Calculated properties

SevenNet-0 (machine-learned potential) run on rhombohedral lithium niobate [R3c] finished: unit-cell volume (hexagonal axes, 30 atoms) = 334.1 Å³
r²SCAN+rVV10 run on copper zinc scandium telluride (Cu3ZnScTe4) [P-43m] finished: unit-cell volume (Z = 1) = 226.1 Å³, volume per atom = 25.12 Å³